Computed values

InSiTe3 (P-31m), +0.5% biaxial strain in the (0001) plane
functional: HSE06+D3
cell length a: 7.085 Å
c-axis length: 7.277 Å
crystallographic density Dx: 5.520 g/cm^3
nearest-neighbor distance averaged over all atoms: 2.565 Å
shortest Te nearest-neighbour distance: 2.505 Å
longest Te bond length in the first coordination shell: 2.505 Å

AgSc23Se24S24 (P1)
functional: DFT (r2SCAN)
crystallographic density Dx: 4.05 g/cm^3
energy above the convex hull of competing phases: 90 meV/atom
cohesive energy Ec: 4.77 eV atom⁻¹